Computed values

We ran r²SCAN+rVV10 shifted to the HSE06 gap on NaLa$_2$CuS$_4$ in Cmcm, No. 63 and found that its computed absorption onset relative to the band gap is 0.29 eV, its direct absorption onset at α = 10 μm⁻¹ is 3.55 eV, its α$_{dir}$(589 nm) is 0.00 per μm and its limiting efficiency of a 0.5-micrometre-thick solar cell based on the direct absorption spectrum is 11.4 %.
When Rb$_7$O$_2$BrCl$_2$ in Imm2, No. 44 is calculated with r²SCAN+rVV10 shifted to the HSE06 gap, the computed absorption onset relative to the band gap is 0.27 eV, the direct absorption onset at α = 10 μm⁻¹ is 5.15 eV, the α$_{dir}$(589 nm) is 0.00 per μm and the limiting efficiency of a 0.5-micrometre-thick solar cell based on the direct absorption spectrum is 14.6 %.